Computed values

When SbIn3S6 in P21/m is calculated with PBEsol, the unit-cell volume is 454.9 Å³ and the number of formula units Z is 2. When O3-type NaRuO2 is calculated with PET-OMat-S+D3(BJ) (machine-learned potential), the unit-cell volume (hexagonal axes, 12 atoms) is 128.7 Å³. When CaMnO3 in Pm-3m is calculated with PET-OMat-S (machine-learned potential) (remark: not the ground state), the unit-cell volume (Z = 1) is 54.77 Å³ and the volume per atom is 10.95 Å³. When RbPdBr3 in Pm-3m is calculated with r2SCAN, the unit-cell volume (Z = 1) is 142.6 Å³. We ran r2SCAN on Laves phase CsBi2 in Fd-3m and found that its unit-cell volume (Z = 8) is 927.8 Å³ and its volume per atom is 38.66 Å³. We ran PET-OMat-S (machine-learned potential) on hafnium tantalum silicide (HfTaSi2) in P4/mmm and found that its unit-cell volume (Z = 1) is 72.09 Å³. When Heusler TbAg2In is calculated with r2SCAN, the unit-cell volume is 335.8 Å³, the number of atoms in the cell is 16 and the volume per atom is 20.99 Å³. When ScIn2BN4 in Pm is calculated with PET-MAD-S 1.6 (machine-learned potential), the unit-cell volume is 101.9 Å³, the number of atoms in the cell is 8 and the volume per atom is 12.74 Å³. When stannite Cu2CdSiTe4 in I-42m is calculated with PBEsol, the unit-cell volume is 437.7 Å³ and the number of atoms in the cell is 16. When Cs4P2O7 in C2/m is calculated with r2SCAN, the unit-cell volume (26 atoms) is 527.8 Å³. When MnP-type CoAs is calculated with SevenNet-l3i5 (machine-learned potential), the unit-cell volume (Z = 4) is 107.5 Å³. We ran r2SCAN+D3(BJ) on La2In2Se5S in Cm and found that its unit-cell volume is 601.1 Å³, its number of formula units Z is 2 and its volume per atom is 30.05 Å³. When ZrTi3Nb2N6 in P4/mmm is calculated with PBEsol, the unit-cell volume is 121.9 Å³ and the number of formula units Z is 1. When iron sulfide (FeS) in P4/nmm is calculated with PBE+D3(BJ), the unit-cell volume (4 atoms) is 61.85 Å³. We ran PBE+U on CuCo2As2O8 in P1 and found that its unit-cell volume is 164.7 Å³, its number of atoms in the cell is 13 and its volume per atom is 12.67 Å³. When iridium telluride (IrTe3) in R-3c is calculated with rev-vdW-DF2, the unit-cell volume (hexagonal axes) is 602.4 Å³ and the number of atoms in the cell is 24. When B4PN3 in P-43m is calculated with PBE, the unit-cell volume (Z = 1) is 59.16 Å³. When Ge3S2Se in P-3m1 is calculated with PBEsol, the unit-cell volume (Z = 1) is 118.9 Å³. When YZn2 in Fd-3m is calculated with r2SCAN+rVV10, the unit-cell volume is 445.0 Å³ and the number of atoms in the cell is 24. We ran HSEsol on A15 Nb3Te and found that its unit-cell volume is 140.6 Å³ and its number of formula units Z is 2. When silver indium aluminum selenide (AgInAl4Se8) in F-43m is calculated with r2SCAN, the unit-cell volume is 1273 Å³ and the number of atoms in the cell is 56. We ran PBEsol on cesium thallium gallium oxide (Cs3Tl2GaO6) in C2/m and found that its unit-cell volume is 402.0 Å³, its number of atoms in the cell is 24 and its volume per atom is 16.75 Å³. We ran rev-vdW-DF2 on cesium silver rhodium fluoride (Cs2AgRhF6) in Fm-3m and found that its unit-cell volume (40 atoms) is 704.6 Å³. We ran r2SCAN on Pb2SiC in R3m and found that its unit-cell volume (hexagonal axes) is 522.7 Å³ and its number of formula units Z is 6.